formula	symmetry	theory	result
Sr-Zn compound Sr$_3$Zn$_5$	C2/m	r2SCAN	mean Bader charge on strontium atoms 1.28 e; mean Bader charge on zinc atoms -0.77 e
La3PdZn2	P4/mmm	r2SCAN	DOS at E$_F$ 0.77 per eV per atom